Crystal; Symmetry; Functional; Result
Ag2GeS3; Cmc21; r2SCAN meta-GGA; "switching barrier upper bound 127 meV/atom; polar well depth upper bound 127 meV/atom; non-polar reference's energy above the crystal 127 meV/atom"
NiSe₃O₉; Cc, No. 9; r2SCAN+U; "switching barrier upper bound 125 meV/atom; polar well depth upper bound 125 meV/atom; ideal switching field upper bound 361 MV/cm; non-polar reference's energy above the crystal 125 meV/atom"